Calculated properties

When Pt5Ga3 on 4H-SiC(0001) is calculated with r2SCAN with HSE06 band edges (remark: this method failed its lab check), the Schottky barrier Φ_n is 1.76 eV and the Schottky barrier Φ_p is 1.37 eV. When orthorhombic Ir₅Y₆Zn (Immm) is calculated with r²SCAN, the Y 4d projected DOS at the Fermi level (states/eV per Y atom) is 0.34, the Ir 5d projected DOS at the Fermi level (states/eV per Ir atom) is 0.41 and the Zn 3d projected DOS at the Fermi level (states/eV per Zn atom) is 0.011. When orthorhombic Bi₃I₄LaO₄ (Amm2) is calculated with r2SCAN+rVV10 shifted to the HSE06 gap, the calculated offset of the absorption onset above the band gap is 0.33 eV, the direct absorption onset at α = 10 μm⁻¹ is 3.78 eV, the 589 nm absorption coefficient due to k-conserving transitions is 0.00 per μm and the ideal solar cell efficiency for a 0.5 μm thick absorber with direct absorption only is 6.2 %. When a (112̄0) slab of rhombohedral FeI₁₂Tb₇ (R3̄) (I termination above I) is calculated with r2SCAN+rVV10 (remark: 4f moments left out), the μ_loc (topmost Fe atoms) is 0.59 μB. When holes in Ba3GeO5 (P-43m) is calculated with r2SCAN+SOC, the thermoelectric power at room temperature and a carrier density of 1e+18 cm⁻³ is 771 uV/K, the thermoelectric power at room temperature and a carrier density of 1e+19 cm⁻³ is 572 uV/K, the thermoelectric power at room temperature and a carrier density of 1e+20 cm⁻³ is 375 uV/K and the thermoelectric power at room temperature and a carrier density of 1e+21 cm⁻³ is 181 uV/K. We ran PET-OMat-S (machine-learned potential) on cubic OsSbV (F4̄3m) and found that its frequency of the lowest Γ-point optical mode (negative values denote imaginary frequencies) is 163.7 cm-1. We ran r2SCAN+SOC on free holes in orthorhombic BHNa₂O₃ (Pnma) and found that its thermoelectric power at 900 K and a carrier density of 1e+18 cm⁻³ is 822 uV/K, its thermoelectric power at 900 K and a carrier density of 1e+19 cm⁻³ is 623 uV/K, its thermoelectric power at 900 K and a carrier density of 1e+20 cm⁻³ is 425 uV/K and its thermoelectric power at 900 K and a carrier density of 1e+21 cm⁻³ is 225 uV/K. When a-TiO₂-PbO-WO₃ (molar ratio 84:8:8) is calculated with r2SCAN+rVV10 (remark: a learned potential made the glass), the mass density is 4.77 g/cc.